[GFN1-xTB (tight binding)] Ti₆VMoC₆N₂ (space group Pm): cell volume = 148.5 Å³, number of atoms in the cell = 16
[OFR2] Ag₂CuVTe₄ (space group P4̄2m): cell volume = 231.4 Å³, number of formula units Z = 1, volume per atom = 28.92 Å³
[DFT (PBE)] Cd₂BP₅ (space group I4̄): cell volume = 305.4 Å³, number of formula units Z = 2
[hybrid DFT (HSE06)] BaRh₂Sn (space group R3̄m): cell volume (hexagonal axes) = 294.1 Å³, number of formula units Z = 3, volume per atom = 24.51 Å³
[DFT (r2SCAN)] Zr₄NiGe (space group P4/mcc): cell volume = 232.1 Å³, number of atoms in the cell = 12, volume per atom = 19.34 Å³
[SevenNet-0 (machine-learned potential)] Y3Pt2Ag3 (space group P-62m): cell volume = 179.6 Å³, number of atoms in the cell = 8, volume per atom = 22.45 Å³
[r²SCAN+rVV10] Mg₃GeTe (space group R3m): cell volume (hexagonal axes) = 398.4 Å³, number of atoms in the cell = 15, volume per atom = 26.56 Å³
[DFT (r2SCAN)] BaSrDyBiO6 (space group F-43m): cell volume = 626.0 Å³, number of formula units Z = 4
[HISS] Rb2HgSiSe4 (space group I-42m): cell volume (Z = 2) = 473.0 Å³, volume per atom = 29.56 Å³
[DFT (PBEsol)] Ca2AuSb (space group Fm-3m): cell volume = 403.9 Å³, number of atoms in the cell = 16
[DFT (PBEsol)] Hf2ZrSiO8 (space group P-4m2): cell volume = 125.3 Å³, number of formula units Z = 1
[DFT (PBE)] marcasite-type RuSb2 (space group Pnnm): cell volume (6 atoms) = 131.1 Å³